According to SevenNet-l3i5 (machine-learned potential), PdCo$_{4}$Ag (F$\bar{4}$3m, no. 216) has a bulk modulus K of 205 GPa.
According to PET-OMat-S (machine-learned potential), Cd$_{3}$Al$_{3}$Bi$_{3}$SeS$_{2}$ (Cm, no. 8) (remark: without LO-TO splitting) has a highest phonon wavenumber at q = 0 (without LO–TO splitting) of 385 cm⁻¹.
According to r²SCAN, Mg2ZnO3 (P-3m1) (at 300 K) has a phonon thermal conductivity of 13 W/m·K, a k$_{L}$ (no isotope scattering) of 13 W/m·K, a lattice thermal conductivity at a grain size of 100 nm of 8.8 W/m·K, a lattice thermal diffusivity (D$_{lat}$) of 3.7 mm²/s, a C$_{V}$ of 3.41 MJ/(m³ K) and a C$_{v}$-weighted anharmonic phonon linewidth as % of frequency of 1.9.
According to MACE-MPA-0 (machine-learned potential), CuAsS$_{2}$ (R3m, no. 160) has a mean atomic volume of 21.8 Å^3/atom.